First-principles data

NbN (Fm-3m, #225) | DFT-LDA | conventional cell volume (Z = 4) 82.74 Å³